DFT results

compound, space group, case, method, remark, result
Tl3GaBr6, Cmc21, -, r²SCAN+rVV10, -, volume 36.5 Å³ per atom
Tl2CuCl2F2, Cmce, -, r²SCAN+U+rVV10, -, magnetic moment 0.00 μB per atom
VOCl (vanadium oxymonochloride), Pmmn, at a temperature of 300 K, r²SCAN+U+rVV10, -, median free path (heat carriers) 34 nm; median speed (heat carriers) 3.3 km/s; median lifetime (heat carriers) 11 ps
VF3 (vanadium trifluoride), C2/c, -, HSE06, -, calculated band gap 2.90 eV
MgHf2Pt9, P4/mmm, -, r2SCAN, -, interband ε2 (3 eV) 23; interband ε2 (5 eV) 10
YAg5Cl8, I-4, -, r2SCAN, -, "electrons per atom (filled shells, Ag 4d) 9.9; band centre from the valence band top (filled shells, Ag 4d) -2.05 eV; electrons per atom (filled shells, Y 4d) 1.6; electrons per atom (filled shells, Cl 3p) 5.5; band centre from the valence band top (filled shells, Cl 3p) -3.12 eV"
NaCaMgAlSi4O12, C2, (110) face, r2SCAN, -, surface energy 1.09 J/m²
ordered In0.5Al0.5Se, C2/c, -, PET-OMAD-S (machine-learned potential), without LO-TO splitting, highest zone-center phonon 401 cm⁻¹
perovskite SrBiO3, -, (010) face, r²SCAN+rVV10, about 0.8 eV less on a face of like energy, surface semilocal electron affinity 4.19 eV; surface semilocal ionisation energy 4.91 eV
Y2MgIr3Si4, P-4m2, -, r2SCAN, -, mean Bader charge (Y) 1.78 e; mean Bader charge (Mg) 1.59 e; mean Bader charge (Ir) -2.36 e; mean Bader charge (Si) 0.48 e
SmBiO3, C2/m, -, r²SCAN shifted to the HSE06 gap, 4f levels left out, onset of direct absorption at 1 per μm 3.60 eV; calculated onset above band gap 0.19 eV; onset of direct absorption at 10 per μm 4.49 eV; direct absorption at 589 nm 0.00 per μm
BaGeP2, I-42d, -, r²SCAN+rVV10, -, bulk modulus 54 GPa
In2SnSe4, C2/m, -, r²SCAN+rVV10, -, elastic constant (C11) 67.7 GPa; elastic constant (C12) 36.0 GPa; elastic constant (C13) 31.5 GPa; elastic constant (C22) 82.0 GPa; elastic constant (C23) 23.6 GPa; elastic constant (C33) 92.8 GPa
MnGa2F6, C2/c, -, r²SCAN+U, -, "electrons per atom (filled shells, Mn 3d) 5.1; band centre from the valence band top (filled shells, Mn 3d) -1.45 eV; electrons per atom (filled shells, Ga 4s) 0.7; band centre from the valence band top (filled shells, Ga 4s) -4.93 eV; electrons per atom (filled shells, Ga 4p) 0.9; band centre from the valence band top (filled shells, Ga 4p) -3.75 eV"
Ti4Ta2Au3C3, C2/c, -, r2SCAN, -, "electrons per atom (filled shells, Ti 3d) 2.8; band centre from the Fermi level (filled shells, Ti 3d) -2.42 eV; electrons per atom (filled shells, Ta 5d) 3.9; band centre from the Fermi level (filled shells, Ta 5d) -3.21 eV; electrons per atom (filled shells, Au 5d) 9.6; band centre from the Fermi level (filled shells, Au 5d) -4.76 eV"
TiNbVBi, I4/mmm, +1% biaxial strain in the (100) plane, PBEsol, -, lowest optical phonon at the zone centre (negative if imaginary) 71.88 cm⁻¹